Calculated properties

When NdOsSi$_{3}$ in I4mm, No. 107 is calculated with DFT (r2SCAN), the worst-axis ρ$_{0λ}$ is 21.8 ×10⁻¹⁶ Ω m².
We ran DFT (PBEsol) on AgIn$_{2}$PSe$_{2}$ in I$\bar{4}$m2, No. 119 (biaxially strained by -0.5% in the (001) plane) and found that its lowest ω$_{opt}$(Γ) (< 0 if imaginary) is 30.59 cm⁻¹.